DFT results

crystal & theory & remark & pressure [GPa] \\
\hline
a-Si₀.₂B₀.₄₃₅N₀.₃₆₅:H (15 at.% H, density 2.636 g/cm³) & r2SCAN+rVV10 & a learned potential made the glass & 6.9 \\
a-Si₀.₆₈₅B₀.₁₃₇N₀.₁₇₈:H (27 at.% H, density 1.971 g/cm³) & r2SCAN+rVV10 & a learned potential made the glass & -0.7 \\
a-Si₀.₅₄₅N₀.₄₅₅:H (23 at.% H, density 2.465 g/cm³) & r2SCAN+rVV10 & a learned potential made the glass & 1.2 \\
a-SiCN (atomic ratio Si:C:N = 66:8:26, density 2.588 g/cm³) & r2SCAN+rVV10 & a learned potential made the glass & -2.8 \\
a-Si₀.₆₃₄B₀.₀₈₅N₀.₂₈:H (18 at.% H, density 2.011 g/cm³) & r2SCAN+rVV10 & a learned potential made the glass & -1.7 \\
amorphous Si89N11 at 2.247 g/cm³ & r2SCAN+rVV10 & a learned potential made the glass & -2.8 \\
a-B–C–N (24 at.% B, 61 at.% C and 15 at.% N, density 3.048 g/cm³) & r2SCAN+rVV10 & a learned potential made the glass; the glass is under strong stress & 13.8 \\